When K<sub>2</sub>ScHCl<sub>6</sub> in C2/m, monoclinic is calculated with r2SCAN, the r2SCAN gap without SOC is 4.26 eV.
When α-cobalt metavanadate in C2/m, monoclinic is calculated with r2SCAN+U, the cobalt electric field gradient (V<sub>zz</sub>) is 8.57 ×10²¹ V/m², the EFG asymmetry parameter η at the Co site is 0.60, the Co quadrupolar coupling magnitude is 87.0 MHz, the max. NQR freq. (Co) is 17.9 MHz, the vanadium electric field gradient (V<sub>zz</sub>) is 5.57 ×10²¹ V/m² and the EFG asymmetry parameter η at the V site is 0.45.
When cubic ZnS(110) with a hexagonal GaN(11-20) overlayer, lattice match 2 is calculated with r2SCAN+rVV10 with HSE06 band edges, the valence band offset of GaN with respect to ZnS is -0.564 eV and the conduction band offset of GaN with respect to ZnS is -0.768 eV.
We ran r2SCAN on Ta<sub>2</sub>NbCr in P4/mmm, tetragonal and found that its Drude plasma energy ħΩ_p is 6.27 eV, its rms Fermi velocity ⟨v_F²⟩^(1/2) is 4.72 ×10⁵ m/s, its electrical resistivity times electron MFP is 6.36 ×10⁻¹⁶ Ω m², its ω<sub>p</sub>,min is 4.39 eV, its max. plasma freq. is 7.02 eV and its ρ × λ (best axis) is 5.09 ×10⁻¹⁶ Ω m².